Simulation summary

Q: What does r2SCAN+rVV10 give for PaLaK₂Te₄ (space group P2/m)?
A: The energy above hull is 23 meV/atom, the cohesive energy is 4.30 eV/atom, the states at Fermi level is 0.28 per eV per atom, the unenhanced Sommerfeld coefficient is 5.20 mJ/(mol K²), the density is 5.36 g/cm³ and the formation energy with spin-orbit coupling is -1.419 eV/atom.

Task: estimate the r2SCAN+rVV10 result for amorphous SbSe (atomic ratio Sb:Se = 36:64) (remark: a learned potential made the glass).
Answer: vibrational entropy at 300 K 5.42 k_B per atom and zero-point energy 21.8 meV/atom

Task: estimate the DFT (r2SCAN) result for Al₂ScB₆ (space group P6/mmm).
Answer: energy above hull 38 meV/atom, cohesive energy 5.71 eV/atom, states at Fermi level 0.18 per eV per atom, unenhanced Sommerfeld coefficient 3.78 mJ/(mol K²) and density 3.38 g/cm³

Q: What does DFT (r2SCAN) give for Pt₂TaTi (space group P4/mmm)?
A: The energy above hull is 12 meV/atom, the cohesive energy is 6.84 eV/atom, the states at Fermi level is 0.55 per eV per atom, the unenhanced Sommerfeld coefficient is 5.20 mJ/(mol K²), the density is 16.31 g/cm³ and the formation energy with spin-orbit coupling is -0.831 eV/atom.

Q: What does PBEsol+DMFT give for Ti2TaSi5Ge (space group P1)?
A: The electronic heat capacity coefficient γ is 6.876 mJ/(mol K²).

Task: estimate the PBEsol+DMFT result for Ir₄Fe (space group I4/m) (remark: not the ground state).
Answer: electronic heat capacity coefficient γ 32.395 mJ/(mol K²)

Q: What does PBEsol+DMFT give for Ruddlesden–Popper Sr3V2O7 (space group I4/mmm) (at 1.5 GPa)?
A: The electronic heat capacity coefficient γ is 17.95 mJ/(mol K²).

Q: What does PET-OMAD-S (machine-learned potential) give for SnSi3 (space group Cmcm)?
A: The lowest optical phonon at the zone centre (negative if imaginary) is 49.02 cm⁻¹, the mean linear thermal expansion coefficient at 300 K is 3.440 10⁻⁶/K, the mean Grüneisen parameter at 300 K is 0.478, the heat capacity at constant pressure at 300 K is 85.60 J/(mol K) and the entropy at 298.15 K is 106.08 J/(mol K).